Simulation summary

At the r²SCAN + spin-orbit coupling level, TlAg3ZrTe4 (P-43m) shows a valence split off energy of 0.24 eV, a valence spin splitting of 4 meV, a conduction spin splitting of 86 meV and a conduction spin splitting coefficient α of 0.56 eV Å.

According to r²SCAN + spin-orbit coupling, Ag2HgI3Br (Cm) has a valence split off energy of 0.57 eV, a valence spin splitting of 0.00 meV, a valence spin splitting coefficient α of 0.13 eV Å, a conduction spin splitting of 0.00 meV and a conduction spin splitting coefficient α of 0.15 eV Å.

At the r²SCAN + spin-orbit coupling level, RaNiH₆ (radium nickel hydride) (R3̄m) shows a valence split off energy of 0.15 eV, a valence spin splitting of 0.00 meV, a valence spin splitting coefficient α of 0.00 eV Å, a conduction spin splitting of 0.00 meV and a conduction spin splitting coefficient α of 0.00 eV Å.

According to r²SCAN + spin-orbit coupling, As₄BeSi₂Zn (I4̄) has a valence split off energy of 0.29 eV, a valence spin splitting of 0.00 meV and a conduction spin splitting of 12 meV.

At the r²SCAN + spin-orbit coupling level, Ba2SeS (R3m) shows a valence split off energy of 0.31 eV, a valence spin splitting of 9 meV, a valence spin splitting coefficient α of 0.16 eV Å and a conduction spin splitting of 0.00 meV.

According to r²SCAN + spin-orbit coupling, LiCd₂InS₄ (lithium cadmium indium sulfide) (I4̄2m) has a valence split off energy of 0.061 eV, a valence spin splitting of 0.00 meV and a conduction spin splitting of 0.00 meV.

According to r²SCAN + spin-orbit coupling, KSc5Se8 (C2/m) has a valence split off energy of 0.38 eV, a valence spin splitting of 0.00 meV, a valence spin splitting coefficient α of 0.00 eV Å, a conduction spin splitting of 0.00 meV and a conduction spin splitting coefficient α of 0.00 eV Å.

According to r²SCAN + spin-orbit coupling, Ag₃InGa₂Se₆ (silver indium gallium selenide) (I4̄) has a valence split off energy of 0.22 eV, a valence spin splitting of 19 meV, a valence spin splitting coefficient α of 0.34 eV Å, a conduction spin splitting of 0.00 meV and a conduction spin splitting coefficient α of 0.09 eV Å.

At the r²SCAN + spin-orbit coupling level, Cs₂NiF₆ (cesium nickel fluoride) (Fm3̄m) shows a valence split off energy of 0.021 eV, a valence spin splitting of 0.00 meV, a valence spin splitting coefficient α of 0.00 eV Å, a conduction spin splitting of 0.00 meV and a conduction spin splitting coefficient α of 0.00 eV Å.

At the r²SCAN + spin-orbit coupling level, Na₂BaS₂ (sodium barium sulfide) (P3̄m1) shows a valence split off energy of 0.10 eV, a valence spin splitting of 0.00 meV, a valence spin splitting coefficient α of 0.00 eV Å, a conduction spin splitting of 0.00 meV and a conduction spin splitting coefficient α of 0.00 eV Å.

At the r²SCAN + spin-orbit coupling level, CuInSTe (I2₁2₁2₁) shows a valence split off energy of 0.25 eV, a valence spin splitting of 0.00 meV, a valence spin splitting coefficient α of 0.28 eV Å, a conduction spin splitting of 0.00 meV and a conduction spin splitting coefficient α of 0.36 eV Å.

According to r²SCAN + spin-orbit coupling, BLiSi (F4̄3m) has a valence split off energy of 0.013 eV, a valence spin splitting of 0.00 meV and a conduction spin splitting of 0.00 meV.